First-principles data

Compound	Space group	Method	Remark	Result
Zr₄PtGa	I422, tetragonal	HSE06	-	volume of the unit cell 242.6 Å³; number of formula units Z 2; volume per atom 20.21 Å³
SnCl₄	P2/c, monoclinic	SevenNet-0+D3(BJ) (machine-learned potential)	-	volume of the unit cell 269.0 Å³; number of formula units Z 2
HfZrPt₄Ni₂	I4/mmm, tetragonal	r2SCAN	-	volume of the unit cell (16 atoms) 242.0 Å³
L12 CrNi₃	Pm3̄m, cubic	SevenNet-l3i5 (machine-learned potential)	-	volume of the unit cell 44.36 Å³; number of formula units Z 1; volume per atom 11.09 Å³
Pb₃Ta₂Nb₂O₁₃	Pmma, orthorhombic	r2SCAN	-	volume of the unit cell (Z = 2) 591.2 Å³
CaEuBe2O4	I-4	r2SCAN	-	volume of the unit cell (16 atoms) 170.7 Å³
Ba₂GeTe₂Se₂	P2₁/m, monoclinic	r2SCAN+rVV10	-	volume of the unit cell (Z = 2) 472.6 Å³
Si	Cmcm	GFN1-xTB (tight binding)	doubtful	volume of the unit cell (4 atoms) 69.63 Å³; volume per atom 17.41 Å³
Sr₅Nb₄O₁₅	P3̄m1, trigonal	PET-OMAD-S (machine-learned potential)	-	volume of the unit cell 315.4 Å³; number of atoms in the cell 24
BP	Fm-3m	PBEsol	-	volume of the unit cell 79.22 Å³; number of atoms in the cell 8; volume per atom 9.902 Å³
Mo6RhGa	Pm-3	r2SCAN	-	volume of the unit cell 121.6 Å³; number of atoms in the cell 8; volume per atom 15.20 Å³
NiAg₂Al₅	R3m, rhombohedral	PBEsol	-	volume of the unit cell (hexagonal axes) 368.8 Å³; number of atoms in the cell 24
LuCo2B	P6222	PBE	-	volume of the unit cell 152.6 Å³; number of formula units Z 3
CsNaBi2Ti4O12	Amm2	r2SCAN	-	volume of the unit cell 556.2 Å³; number of formula units Z 2; volume per atom 13.90 Å³
GeO2	P6322	r2SCAN+D3(BJ)	-	volume of the unit cell (12 atoms) 208.4 Å³
CuHg₂GaSe₄	I4̄, tetragonal	HISS+SOC	-	volume of the unit cell (Z = 2) 397.8 Å³; volume per atom 24.86 Å³
FeGaB	Pnma, orthorhombic	r2SCAN	-	volume of the unit cell (Z = 4) 121.9 Å³
Cd2ZnSe3	P3m1	r2SCAN+SOC	-	volume of the unit cell 160.4 Å³; number of formula units Z 1
Y₂Lu₅GaN₈	P4/mmm, tetragonal	PET-OMat-S (machine-learned potential)	-	volume of the unit cell (16 atoms) 215.1 Å³; volume per atom 13.44 Å³
LuHCl	R3̄m, rhombohedral	r2SCAN+rVV10	-	volume of the unit cell (hexagonal axes) 302.8 Å³; number of formula units Z 6
PbCu₂O₂	C2/c, monoclinic	PBE	-	volume of the unit cell (Z = 4) 315.4 Å³
La₄Fe₃RuO₁₂	P1̄, triclinic	r2SCAN+U	-	volume of the unit cell (20 atoms) 246.2 Å³
WRh₂Al	P4/mmm, tetragonal	PBEsol	-	volume of the unit cell 55.41 Å³; number of atoms in the cell 4
Ti3AlCrN5	Cm	r2SCAN	-	volume of the unit cell 182.9 Å³; number of atoms in the cell 20